First-principles data

Task: estimate the DFT-r2SCAN result for WPuRbO₆ in Imma.
Answer: W–O nearest-neighbor distance 1.90 Å, Pu–O nearest-neighbor distance 2.09 Å and Rb–O nearest-neighbor distance 3.24 Å

Q: What does r²SCAN+U give for HfIn₂MnO₆ in R3?
A: The ab-plane hole mass is 9.7 m0.

Q: What does DFT-r2SCAN give for Na10CaSn12 in I-43m?
A: The calculated minimum direct band gap is 0.95 eV and the calculated E_g^SOC is 0.94 eV.

Experimentally, TaN (Fm-3m) has a = 4.344 Å (NaCl type).
Task: estimate the DFT-PBE result for cubic tantalum(III) nitride.
Answer: cell parameter a 4.418 Å

Q: What does DFT-r2SCAN give for NiAgF₄ in Cmmm?
A: The asymptotic Curie temperature is -199 K.

Task: estimate the DFT-r2SCAN result for ZnRuNi₂N in P4/mmm.
Answer: magnetization M 0.05 μB/atom

Q: What does DFT-r2SCAN give for Zn₂Ag₂La₃Si₄ in Immm?
A: The maximum ρλ over the transport axes is 54.2 ×10⁻¹⁶ Ω m².

Q: What does r²SCAN+rVV10 give for In₂HgTe₄ in R3?
A: The ΔH_f is -0.35 eV/atom.

Task: estimate the DFT-r2SCAN result for Cr₂ErSi₂ in I4/mmm (remark: 4f moments left out).
Answer: slope of ln(magnetic moment) vs. ln(volume) 1.15 and K 104 GPa

Q: What does DFT-r2SCAN give for Ag₂IrMg₈ in Immm?
A: The interband ε_2 at 3 eV is 9.7 and the interband ε_2 at 5 eV is 2.9.

Q: What does DFT-r2SCAN give for Sc2RhAu6 in C2/m?
A: The average volume per atom is 17.4 A^3/atom.

Q: What does r²SCAN+rVV10 give for C16H11N2OP in P-1?
A: The VB1–VB2 splitting is 0.00 eV.